Simulation summary

Ca1 Ga2 Sr1 Zn2 (P-3m1) by r2SCAN meta-GGA => real part ε1 of the complex permittivity for 633 nm light -7.3, ε″(633 nm) 22
Mo1 Nb4 Rh1 (P2/m) by r2SCAN meta-GGA => real part ε1 of the complex permittivity for 633 nm light -13, ε″(633 nm) 34
Al4 In3 Mg1 Sr2 (P-4m2) by r2SCAN meta-GGA => real part ε1 of the complex permittivity for 633 nm light 1.4, ε″(633 nm) 35
Hf1 N6 Sc5 (C2/m) by r2SCAN meta-GGA => real part ε1 of the complex permittivity for 633 nm light 3.6, ε″(633 nm) 0.27
Pd1 Pt1 Zn1 (I4mm) by r2SCAN meta-GGA => real part ε1 of the complex permittivity for 633 nm light -7.9, ε″(633 nm) 16
TaRu6In5 (Cmmm) by r2SCAN meta-GGA => real part ε1 of the complex permittivity for 633 nm light 10, ε″(633 nm) 17
V4GaC2S (P-6m2) by r2SCAN meta-GGA => real part ε1 of the complex permittivity for 633 nm light 5.3, ε″(633 nm) 17
Ni1 S4 Zr2 (Fd-3m) by r2SCAN meta-GGA => real part ε1 of the complex permittivity for 633 nm light -1.1, ε″(633 nm) 7.4
Au1 Ga5 Mg6 (Cmmm) by r2SCAN meta-GGA => real part ε1 of the complex permittivity for 633 nm light -26, ε″(633 nm) 4.9
Pd1 Pt1 Y2 (P21/m) by r2SCAN meta-GGA => real part ε1 of the complex permittivity for 633 nm light -0.14, ε″(633 nm) 13
Hf1 Sc4 Zn5 (P4/mmm) by r2SCAN meta-GGA => real part ε1 of the complex permittivity for 633 nm light 2.7, ε″(633 nm) 20
Ca2 Sc1 Se4 Y1 (P2/m) by r2SCAN meta-GGA => real part ε1 of the complex permittivity for 633 nm light 0.13, ε″(633 nm) 2.1